When Ge1 Mo1 Si1 (#107) is calculated with PBEsol+DMFT, the electronic heat capacity coefficient γ is 0.612 mJ/(mol K²).
We ran r²SCAN on Ni1 Pd2 Pt1 (#99) and found that its energy above hull is 0.0 meV/atom, its cohesive energy is 4.71 eV/atom, its states at Fermi level is 0.71 per eV per atom, its unenhanced Sommerfeld coefficient is 6.68 mJ/(mol K²), its density is 13.8 g/cm³ and its formation energy with spin-orbit coupling is -0.069 eV/atom.
When TiSiP (P4/nmm) (+0.5% uniaxial strain along [110]) is calculated with PBEsol+DMFT, the electronic heat capacity coefficient γ is 2.727 mJ/(mol K²).
We ran r²SCAN on erbium trihydroxide (Er(OH)3) (#176) and found that its isochoric heat capacity (50 K) is 14.0 J/(mol K), its isochoric heat capacity (100 K) is 39.2 J/(mol K), its isochoric heat capacity (200 K) is 82.6 J/(mol K), its isochoric heat capacity (298 K) is 107.8 J/(mol K), its isochoric heat capacity (600 K) is 135.8 J/(mol K) and its isochoric heat capacity (1000 K) is 147.7 J/(mol K).